{"formula": "Ga1 Sb1", "xc": "PET-OMat-S+D3(BJ) (machine-learned potential)", "unit cell volume [Å³]": 230.3, "number of atoms in the cell": 8, "volume per atom [Å³]": 28.79}
{"formula": "Fe1 In1", "sg": "P6/mmm, #191", "xc": "AM05", "unit cell volume [Å³]": 104.3, "number of formula units Z": 3, "volume per atom [Å³]": 17.38}
{"formula": "Br2 Ge1 Lu2", "sg": "P-3m1, #164", "xc": "rev-vdW-DF2", "unit cell volume (5 atoms) [Å³]": 135.7, "volume per atom [Å³]": 27.15}
{"formula": "fcc Co", "xc": "PET-OMat-S (machine-learned potential)", "unit cell volume (4 atoms) [Å³]": 43.47}
{"formula": "SnSi5C6", "sg": "P3m1", "xc": "DFT-PBEsol", "unit cell volume [Å³]": 134.7, "number of formula units Z": 1, "volume per atom [Å³]": 11.22}
{"formula": "Ba3 O9 Ti2 Zr1", "sg": "Pmm2, #25", "xc": "SevenNet-0 (machine-learned potential)", "unit cell volume (Z = 1) [Å³]": 213.3, "volume per atom [Å³]": 14.22}
{"formula": "Al1 Li1 S2", "sg": "I-42d, #122", "xc": "r²SCAN+rVV10", "unit cell volume [Å³]": 313.0, "number of atoms in the cell": 16}
{"formula": "Cl4 La3 Nd1 Te4", "sg": "Pmm2, #25", "xc": "PET-OMat-S (machine-learned potential)", "unit cell volume [Å³]": 341.8, "number of formula units Z": 1}
{"formula": "Cd4 N2 Se1", "sg": "Cmcm, #63", "xc": "DFT-PBEsol", "unit cell volume (Z = 4) [Å³]": 472.4}
{"formula": "Ag2 B1 C2", "sg": "I4/mmm, #139", "xc": "HSE12", "unit cell volume (Z = 2) [Å³]": 128.2, "volume per atom [Å³]": 12.82}
{"formula": "K4WO5", "sg": "I4", "xc": "DFT-HSE06", "unit cell volume [Å³]": 361.9, "number of formula units Z": 2}
{"formula": "CaPt2GaGe", "sg": "I4mm", "xc": "optB86b-vdW", "unit cell volume [Å³]": 186.4, "number of atoms in the cell": 10}
{"formula": "As2 Ga1 P1 Sb2", "sg": "Imm2, #44", "xc": "MACE-MPA-0 (machine-learned potential)", "remark": "doubtful: it relaxed to a cell whose proportions differ from the given one's by over 8%", "unit cell volume (12 atoms) [Å³]": 347.2}
{"formula": "Au2 K2 Np1 Te4", "sg": "C2/m, #12", "xc": "r²SCAN+rVV10", "unit cell volume [Å³]": 558.0, "number of formula units Z": 2, "volume per atom [Å³]": 31.00}
{"formula": "WTaCuAl5", "sg": "P4/mmm", "xc": "DFT-r2SCAN", "unit cell volume (8 atoms) [Å³]": 119.5, "volume per atom [Å³]": 14.93}
{"formula": "C2 Mo2 Nb1", "sg": "R-3m, #166", "xc": "DFT-r2SCAN", "unit cell volume (hexagonal axes) [Å³]": 180.0, "number of formula units Z": 3, "volume per atom [Å³]": 12.00}
{"formula": "Bi3 Nb2 Ta1", "sg": "Cm, #8", "xc": "PET-OMat-S+D3(BJ) (machine-learned potential)", "unit cell volume [Å³]": 539.7, "number of formula units Z": 4}
{"formula": "KTlH2Cl4", "sg": "I422", "xc": "DFT-r2SCAN", "unit cell volume [Å³]": 386.3, "number of atoms in the cell": 16}
{"formula": "B3 In1 Mg1 Zr1", "sg": "R-3m, #166", "xc": "DFT-r2SCAN", "unit cell volume (hexagonal axes, Z = 6) [Å³]": 474.1}
{"formula": "Bi1 Li1 O2", "sg": "P2_1/m, #11", "xc": "DFT (LDA)", "unit cell volume [Å³]": 113.1, "number of formula units Z": 2}
{"formula": "La2YMgO", "sg": "P4/mmm", "xc": "r²SCAN+rVV10", "unit cell volume [Å³]": 126.3, "number of formula units Z": 1}
{"formula": "Cd1 Ge1 P2", "sg": "R3m, #160", "xc": "PET-MAD-S 1.6 (machine-learned potential)", "unit cell volume (hexagonal axes, 12 atoms) [Å³]": 278.5}
{"formula": "Ba1 Rh2 Se4", "sg": "P2_1/m, #11", "xc": "DFT-r2SCAN", "unit cell volume (14 atoms) [Å³]": 356.6}
{"formula": "B2 Co2 Mn1 Ni1", "sg": "Cm, #8", "xc": "LAK", "remark": "doubtful", "unit cell volume (12 atoms) [Å³]": 113.1, "volume per atom [Å³]": 9.422}